Simulation summary

PBEsol gives ytterbium dodecaboride (Fm3̄m, cubic) a cell volume (52 atoms) of 410.4 Å³.

MACE-MPA-0 (machine-learned potential) predicts that Cs2Ag2HfSe4 (C222) has a cell volume (Z = 2) of 599.4 Å³ and a volume per atom of 33.30 Å³.

r2SCAN gives wurtzite CdS (P63mc) a cell volume of 101.6 Å³ and a number of atoms in the cell of 4.

HSE06 gives nickel monosilicide (P6₃/mmc, hexagonal) a cell volume (Z = 2) of 49.76 Å³.

MACE-MPA-0 (machine-learned potential) predicts that Mg3Zn5O8 (P3m1) has a cell volume of 196.9 Å³ and a number of formula units Z of 1.

LDA gives molybdenum monoarsenide (I4₁md, tetragonal) a cell volume (8 atoms) of 125.2 Å³.

HSE06 predicts that MoIrNi (P2₁/m, monoclinic) has a cell volume (Z = 2) of 79.24 Å³ and a volume per atom of 13.21 Å³.

r2SCAN gives Pd₃Al (P6₃/mmc, hexagonal) a cell volume of 116.3 Å³ and a number of formula units Z of 2.

r2SCAN gives Zr₂Pb (I4/mmm, tetragonal) a cell volume of 282.7 Å³, a number of formula units Z of 4 and a volume per atom of 23.56 Å³.

r2SCAN predicts that KLi₂AsBr₆ (R3̄, rhombohedral) has a cell volume (hexagonal axes) of 929.1 Å³ and a number of atoms in the cell of 30.

PET-OMat-S (machine-learned potential) predicts that Fe₄CoPt₂Ni (Cm, monoclinic) has a cell volume of 202.6 Å³ and a number of atoms in the cell of 16.

r2SCAN predicts that hafnium carbodiimide (C2/c, monoclinic) has a cell volume of 457.0 Å³ and a number of atoms in the cell of 28.

PBE gives AgPb₄O₄Cl (P4/n, tetragonal) a cell volume (20 atoms) of 478.4 Å³.

r2SCAN gives Nb₂Ag (Fmmm, orthorhombic) a cell volume (Z = 4) of 211.6 Å³.

rSCAN predicts that wurtzite gallium phosphide has a cell volume (Z = 2) of 82.17 Å³.

r2SCAN+rVV10 predicts that TaW₂S₂Se₄ (P3m1, trigonal) has a cell volume of 182.9 Å³ and a number of atoms in the cell of 9.